DFT results

| formula | symmetry | case | functional | result |
|---|---|---|---|---|
| Sc0.25La0.75Pd3 | #221 | random-alloy phase | r²SCAN | heat of mixing 7.9 meV atom⁻¹; interaction parameter of mixing Ω_mix 0.169 eV per shared site; ρ 10.13 g/cm^3; (V − V_Vegard)/V_Vegard 0.1 % |
| NaTaS6 | Cc | - | r²SCAN | sodium electric field gradient (Vzz) -0.50 ×10²¹ V/m²; EFG asymmetry parameter η at the Na site 0.73; magnitude of e²qQ/h at the Na site 1.25 MHz; highest Na NQR frequency 0.677 MHz; tantalum electric field gradient (Vzz) 9.92 ×10²¹ V/m²; EFG asymmetry parameter η at the Ta site 0.57 |
| MgZr6Sb2 | #189 | - | r²SCAN | reflection dip wavelength λ_dip 390 nm; reflectance at the dip minimum 40 % |
| TaNb14In | #123 | - | r²SCAN | DOS at EF with SOC 1.12 per eV per atom |